compound	space group	method	result
Ti6CoAg	I4/mmm	r2SCAN+rVV10	cell volume 253.0 Å³; number of formula units Z 2; volume per atom 15.82 Å³
TiTa2W	P4/mmm	revTPSS	cell volume 67.36 Å³; number of atoms in the cell 4
Al3 Ge1 Sb3 Sn1	R3m, #160	r2SCAN+rVV10	cell volume (hexagonal axes) 698.6 Å³; number of formula units Z 3; volume per atom 29.11 Å³
Ca1 Pt6 Sr3 Zn2	R3m, #160	PET-MAD-S 1.6 (machine-learned potential)	cell volume (hexagonal axes) 705.0 Å³; number of formula units Z 3; volume per atom 19.58 Å³